Simulation summary

Q: What does r2SCAN+rVV10 give for C10H18N2O6Zn2 (P21/c)?
A: The rms displacement at 298 K (Zn, a) is 0.113 Å, the rms displacement at 298 K (Zn, b) is 0.114 Å, the rms displacement at 298 K (Zn, c) is 0.118 Å, the rms displacement at 298 K (C, a) is 0.121 Å, the rms displacement at 298 K (C, b) is 0.118 Å and the rms displacement at 298 K (C, c) is 0.132 Å.